DFT results

At the r2SCANh level, Y₂O₂(O₂) [P2₁/c] shows a unit cell volume (12 atoms) of 145.3 Å³ and a volume per atom of 12.11 Å³.